Simulation summary

crystal & symmetry & theory & result \\
\hline
ErCl3 & P63/m & r2SCAN & cell volume V 203.5 Å³; number of formula units Z 2; volume per atom 25.44 Å³ \\
monoclinic P$_2$V & No. 12 & PET-MAD-S 1.6 (machine-learned potential) & cell volume V (Z = 4) 162.9 Å³ \\